formula & space group & theory & remark & result \\
\hline
ScZrNi4B4C2 & P4/mmm & r2SCAN & - & unit cell volume (12 atoms) 120.5 Å³; volume per atom 10.04 Å³ \\
Nb$_4$TaP$_5$ & C2/m, #12 & PBE & - & unit cell volume 328.3 Å³; number of formula units Z 2; volume per atom 16.42 Å³ \\
C10H10Cl2N2O2 & P21 & r²SCAN+rVV10 & - & volume of the conventional unit cell 548.6 Å³; number of formula units Z 2; volume per atom 10.55 Å³ \\
FeNaSe$_2$ & C222$_1$, #20 & PBEsol & - & cell volume 763.3 Å³; number of atoms in the cell 32; volume per atom 23.85 Å³ \\
tetragonal perovskite RuSrO$_3$ & I4/mcm, #140 & PBE & - & unit cell volume (Z = 4) 248.7 Å³ \\
MoPoO$_7$Te & P3m1, #156 & r²SCAN+D4 & - & unit cell volume 154.2 Å³; number of atoms in the cell 10 \\
CrB$_6$H$_{16}$ & P-1, #2 & r²SCAN+rVV10 & - & unit-cell volume 185.2 Å³; number of atoms in the cell 23 \\
Ca$_3$P$_2$O$_8$ & R-3m, #166 & r²SCAN+rVV10 & - & cell volume V (hexagonal axes, 39 atoms) 438.8 Å³ \\
TiAu4 & I4/m & r²SCAN+D3(BJ)-ATM & - & volume of the conventional unit cell (Z = 2) 168.1 Å³ \\
YLuAl2O6 & Pmma & SevenNet-0 (machine-learned potential) & - & conventional cell volume 205.6 Å³; number of formula units Z 2 \\
Pb$_5$Ag$_2$Cl$_{12}$ & C2/m, #12 & r²SCAN+rVV10 & - & unit cell volume (Z = 2) 1061 Å³ \\
MoLaN$_3$ & Pna2$_1$, #33 & r2SCAN & - & cell volume V (Z = 4) 262.4 Å³ \\
Cu$_2$AgTa & I4/mmm, #139 & PBEsol & - & conventional cell volume 112.6 Å³; number of formula units Z 2; volume per atom 14.07 Å³ \\
B1 ZnO & - & AM05 & - & unit cell volume (Z = 4) 77.29 Å³; volume per atom 9.662 Å³ \\
InLuS$_2$ & R-3m, #166 & r²SCAN+rVV10 & - & unit-cell volume (hexagonal axes) 289.3 Å³; number of formula units Z 3 \\
rutile CrO$_2$ & P4$_2$/mnm, #136 & PBE+D3 & - & unit cell volume 56.88 Å³; number of atoms in the cell 6 \\
ordered Hg$_{0.5}$Mg$_{0.5}$Se & R3m, #160 & PBEsol & - & volume of the conventional unit cell (hexagonal axes, 12 atoms) 330.5 Å³ \\
Ir$_5$MoV$_4$ & P4/mmm, #123 & PET-MAD-S 1.6 (machine-learned potential) & - & volume of the conventional unit cell 139.0 Å³; number of formula units Z 1; volume per atom 13.90 Å³ \\
SnPdS$_2$ & R-3m, #166 & r2SCAN & - & cell volume V (hexagonal axes, 12 atoms) 224.3 Å³ \\
CsAgP2S6 & Imm2 & PBE & doubtful: it relaxed to a cell whose proportions differ from the given one's by over 8% & unit cell volume 691.5 Å³; number of formula units Z 2 \\
Al$_9$Ag$_2$Cu$_4$ & C2/m, #12 & r2SCAN & - & cell volume V (Z = 2) 440.3 Å³ \\
PtSnTiHfSe$_8$ & P2/m, #10 & r²SCAN+D3(BJ) & - & volume of the conventional unit cell 285.9 Å³; number of atoms in the cell 12 \\
MoTi2C & Cmcm & PET-OMat-S (machine-learned potential) & - & unit cell volume (Z = 4) 210.8 Å³; volume per atom 13.17 Å³ \\
Al$_2$Zr$_4$S & C2/m, #12 & r²SCAN+rVV10 & - & unit cell volume 278.6 Å³; number of formula units Z 2; volume per atom 19.90 Å³ \\